DFT results

We ran DFT-LDA on SnGe (space group F-43m) and found that its unit cell volume is 218.0 Å³ and its number of atoms in the cell is 8. We ran r2SCAN meta-GGA on orthorhombic Ca₂SnPF₃ (space group Pmmn, orthorhombic) and found that its unit cell volume (14 atoms) is 244.7 Å³. When tetragonal MoCo₃Al₂ (space group P4/mmm, tetragonal) is calculated with DFT (PBEsol), the unit cell volume (Z = 1) is 69.83 Å³. We ran DFT (PBEsol) on LaYbO3 (space group Pnma) and found that its unit cell volume (Z = 4) is 289.9 Å³.